Simulation summary

| compound | symmetry | case | theory | result |
|---|---|---|---|---|
| Pb6ZrO8 | P21/c | - | r2SCAN meta-GGA | density 7.96 g/cm³; energy above competing phases 43 meV/atom; cohesive energy 4.73 eV/atom |
| Rb2S2 | P-62m | - | r2SCAN and r2SCAN+rVV10 | largest Pockels coefficient 0.35 pm/V; largest n3r 1.64 pm/V; largest n3r over the permittivity along the field 0.35 pm/V |
| Ba2ZnTaO6 | Fm-3m | - | r2SCAN+rVV10 | bulk modulus 133 GPa |
| ScNiAu2 | I-4m2, #119 | - | r2SCAN meta-GGA | shear modulus 56.3 GPa; Young's modulus 150 GPa; Poisson ratio 0.33; density 12.9 g/cm³; hydrostatic bulk modulus 150 GPa; universal anisotropy index 0.94 |
| ordered Hg0.2Mg0.4Zn0.4Se0.2Te0.8 | Cm, #8 | +2% equibiaxial strain in (010), other strain components zero | HSE06 hybrid DFT | theoretical band gap 1.00 eV |
| CaAg4Sn12 | Im-3, #204 | - | r2SCAN meta-GGA | electrons per atom (filled shells, Ag 4d) 9.7; band centre from the Fermi level (filled shells, Ag 4d) -5.66 eV; electrons per atom (filled shells, Sn 5s) 1.6; band centre from the Fermi level (filled shells, Sn 5s) -7.06 eV; electrons per atom (filled shells, Sn 5p) 2.6; band centre from the Fermi level (filled shells, Sn 5p) -2.73 eV |
| FePtSb4 | P2/m, #10 | - | r2SCAN meta-GGA | plasma frequency 2.83 eV; rms Fermi velocity 5.47 ×10⁵ m/s; resistivity times mean free path 35.4 ×10⁻¹⁶ Ω m²; lowest plasma frequency 1.57 eV; highest plasma frequency 4.24 eV; resistivity times mean free path along best axis 16.1 ×10⁻¹⁶ Ω m² |
| Ag4InGa4 | P42/nmc, #137 | - | r2SCAN meta-GGA | mean Bader basin volume (Ag) 19.8 Å³; mean Bader basin volume (In) 22.8 Å³; mean Bader basin volume (Ga) 16.6 Å³ |